DFT results

Ba3In2Sn4 [C2/m] was studied in DFT-r2SCAN (remark: metallic, and in good metals electrons carry most of the heat), where its bulk over shear modulus equals 1.72, its longitudinal sound speed equals 3.25 km/s, its transverse sound speed equals 1.86 km/s, its mean sound speed equals 2.06 km/s, its Debye temperature equals 189 K and its minimum lattice thermal conductivity equals 0.37 W/(m K).